| compound | space group | system | method | result |
|---|---|---|---|---|
| CsC₂O₂ | C2/m | uniaxial strain ∥ [010]: +2.4% | DFT (r2SCAN) | minimum optical phonon frequency ω_min at the Γ point (imaginary modes negative) 53.26 cm^-1; ⟨ε∞⟩ 2.651; mean long-wavelength refractive index 1.628 |
| Ag₂SiTeO₆ | R3 | - | MACE-MPA-0 (machine-learned potential) | minimum optical phonon frequency ω_min at the Γ point (imaginary modes negative) 72.23 cm^-1 |
| silicon tetrafluoride | I4̄3m | pressure: 4 GPa | PET-MAD-S 1.6+D3(BJ) (machine-learned potential) | minimum optical phonon frequency ω_min at the Γ point (imaginary modes negative) 183.4 cm^-1 |
| LiAlSnSe4 | I-4 | - | PET-MAD-S 1.6 (machine-learned potential) | minimum optical phonon frequency ω_min at the Γ point (imaginary modes negative) 71.89 cm^-1 |
| antiperovskite Sc₃InN | - | uniaxial strain ∥ [110]: -3.6% | DFT (r2SCAN) | minimum optical phonon frequency ω_min at the Γ point (imaginary modes negative) 150.0 cm^-1 |
| InGa₂BP₄ | R3m | under biaxial strain of +1% in the (0001) plane | DFT (r2SCAN) | minimum optical phonon frequency ω_min at the Γ point (imaginary modes negative) 54.85 cm^-1 |
| InGaAlSb₃ | Cm | - | hybrid DFT (HSE06) | minimum optical phonon frequency ω_min at the Γ point (imaginary modes negative) 52.30 cm^-1 |
| ordered Sr₁.₅Ca₀.₅Zn | P4/mmm | - | DFT (PBEsol) | minimum optical phonon frequency ω_min at the Γ point (imaginary modes negative) 49.49 cm^-1; basal-plane resistivity due to electron-phonon scattering at 300 K 33.73 μΩ cm; c-axis electron-phonon resistivity at 300 K 53.88 μΩ cm; electron-phonon coupling parameter 0.247; average distance an electron travels between collisions at 300 K 7.159 nm |